Simulation summary

RbLaF4 in R-3m, #166 was studied in r2SCAN+U, where its net moment per formula unit equals 0.00 μB.
cesium hexafluoroaluminate (Cs3AlF6) in Fm-3m, #225 was studied in hybrid DFT (HSE06), where its magnetic moment per formula unit equals 0.00 μB.
Na4BaSrO4 in P-3m1 was studied in DFT (r2SCAN), where its magnetic moment equals 0.00 μB/formula unit.
Within DFT (r2SCAN), Fr2AgF8 in I4/mmm, #139 is found to have a net moment of 0.00 μB per formula unit.
La2CoNi3 in R-3m, #166 was studied in DFT (r2SCAN), where its net moment equals 0.00 μB/formula unit.
K2Cu2ThTe4 in C2/m, #12 was studied in DFT (r2SCAN), where its magnetic moment per formula unit equals 0.00 μB.
SmTa3O9 in Pmc21 was studied in DFT (r2SCAN) (remark: 4f moments left out), where its total spin moment equals 0.00 μB per formula unit.
BaPdHg in P63/mmc was studied in DFT (r2SCAN), where its total magnetic moment equals 0.00 μB per formula unit.